We ran DFT-HSE06 on AgNiCo2F8 [Cmmm] and found that its calculated least direct gap is 1.05 eV.

Experiment gives WO3 (P21/c) a smallest direct gap of 3.5 eV (direct optical gap, photoelectrochemical) and a band gap of 2.7 eV. We ran GW (G0W0 from r²SCAN) on monoclinic WO3 [P21/c] and found that its calculated least direct gap is 3.12 eV, its quasiparticle weight at valence top is 0.73, its quasiparticle weight at conduction bottom is 0.79, its calculated band gap with spin-orbit coupling is 3.05 eV and its calculated least direct gap with spin-orbit coupling is 3.05 eV.

We ran DFT-HSE06 on RbRhSeS [R3m] and found that its calculated least direct gap is 2.12 eV and its calculated band gap with spin-orbit coupling is 1.94 eV.

When TlCdSF [No. 166] is calculated with DFT-HSE06, the calculated least direct gap is 2.36 eV, the calculated band gap with spin-orbit coupling is 2.36 eV and the calculated least direct gap with spin-orbit coupling is 2.36 eV.

We ran r²SCAN+rVV10 on BaAu2SnSe4 [No. 23] and found that its calculated least direct gap is 0.81 eV and its calculated band gap with spin-orbit coupling is 0.78 eV.

We ran DFT-HSE06 on TbTmGeI2 [No. 156] (remark: 4f levels left out) and found that its calculated least direct gap is 0.93 eV.

We ran DFT-HSE06 on FrCoBr3 [No. 194] and found that its calculated least direct gap is 3.85 eV and its calculated band gap with spin-orbit coupling is 3.72 eV.

We ran DFT-HSE06 on GaVF6 [No. 148] and found that its calculated least direct gap is 3.78 eV.

When InGa5N6 [No. 26] is calculated with DFT-HSE06, the calculated least direct gap is 2.61 eV.

When Dy5Mo2O12 [No. 5] is calculated with r²SCAN+U (remark: 4f levels left out), the calculated least direct gap is 1.33 eV.

When schafarzikite-type MgSb2O4 is calculated with DFT-HSE06, the calculated least direct gap is 3.42 eV, the calculated band gap with spin-orbit coupling is 3.40 eV and the calculated least direct gap with spin-orbit coupling is 3.40 eV.

We ran DFT-HSE06 on Tl3PaBr7 [Cm] and found that its calculated least direct gap is 3.11 eV.

When Sr2NdSbO6 [No. 14] is calculated with GW (G0W0 from r²SCAN) (remark: 4f levels left out), the calculated least direct gap is 6.35 eV, the quasiparticle weight at valence top is 0.77, the quasiparticle weight at conduction bottom is 0.84, the calculated band gap with spin-orbit coupling is 6.19 eV and the calculated least direct gap with spin-orbit coupling is 6.35 eV.

When YScOsO6 [No. 163] is calculated with DFT-HSE06, the calculated least direct gap is 0.60 eV.

When HgNp2Cl6 [No. 12] is calculated with DFT-HSE06, the calculated least direct gap is 3.48 eV.

We ran DFT-HSE06 on Rb2AcOsO6 [No. 225] and found that its calculated least direct gap is 1.17 eV.